Computed values

scheelite-type VLuO4 (space group I41/a, tetragonal)
functional: PBE+U
cell volume V: 282.1 Å³
number of formula units Z: 4
volume per atom: 11.76 Å³

Ni2YSi2 (space group I4/mmm, tetragonal)
functional: PBEsol
cell volume V: 145.6 Å³
number of atoms in the cell: 10

Cd2Co2Ge (space group P-3m1, trigonal)
functional: r2SCAN
cell volume V: 78.75 Å³
number of atoms in the cell: 5
volume per atom: 15.75 Å³

Ca3P2As4I4 (space group P3m1, trigonal)
functional: PBE
cell volume V (Z = 1): 465.6 Å³